Computed values

r2SCAN+D4 predicts that hafnium silicon telluride in P-3m1 has a net moment of 0.0 μB/atom.

r2SCAN+rVV10 predicts that NiGa2Te4 in P1 has a net moment of 0.0 μB/atom.

DFT-r2SCAN predicts that Zr4VZn3 in P4/mmm has a net moment of 0.0 μB/atom.

r2SCAN+U gives NiRuF5 in C2/c a net moment of 0.0 μB/atom.

r2SCAN+rVV10 predicts that Ta(O2)F5 in Imm2 has a net moment of 0.0 μB/atom.

DFT-r2SCAN predicts that SrFeGa3 in Pm-3m has a net moment of 0.0 μB/atom.

rev-vdW-DF2 predicts that Cr2P in Pnma has a net moment of 0.3 μB/atom.

HSE12 predicts that CaFe2Si2 in I4/mmm (uniaxially strained by +2% along [100], zero transverse strain) has a net moment of 1.2 μB/atom.

r2SCAN+rVV10 gives Sc2Te2S in Fddd a net moment of 0.0 μB/atom.

HSE06+D3 predicts that CuCd2GaTe4 in I-42m has a net moment of 0.0 μB/atom.

DFT-r2SCAN predicts that Y2Bi12GeRuO24 in R-3 has a net moment of 0.0 μB/atom.

r2SCAN+rVV10 predicts that CrGeSe3 in P21/m has a net moment of 0.0 μB/atom.

DFT-r2SCAN predicts that CuInO in P4/nmm has a net moment of 0.0 μB/atom.

DFT-r2SCAN predicts that LiY2O3 in Immm has a net moment of 0.0 μB/atom.

WC predicts that B2 MnPd in Pm-3m (biaxially strained by -2.4% in the (001) plane) (remark: not the ground state) has a net moment of 2.2 μB/atom.

DFT-r2SCAN predicts that CeAsSe in Pnma has a net moment of 0.3 μB/atom.